Simulation summary

r²SCAN run on scandium(III) selenide (Sc2Se3) (space group C2/c, #15) finished: conventional cell volume = 483.8 Å³, number of formula units Z = 4
GGA-PBEsol run on Sr2NiScPO3 (space group P4/nmm, #129) finished: unit cell volume (16 atoms) = 242.4 Å³, volume per atom = 15.15 Å³